[r²SCAN] orthorhombic Y₂PtAuGa₄ (No. 38): Ga 4s orbital occupancy per atom = 1.1, mean energy of the filled gallium 4s states measured from the Fermi level = -7.05 eV, Ga 4p orbital occupancy per atom = 2.3, mean energy of the filled gallium 4p states measured from the Fermi level = -3.41 eV
[PET-OMat-S (machine-learned potential)] BAl3N3P (Amm2): lowest zone-centre optic mode frequency (negative when imaginary) = 195.9 cm⁻¹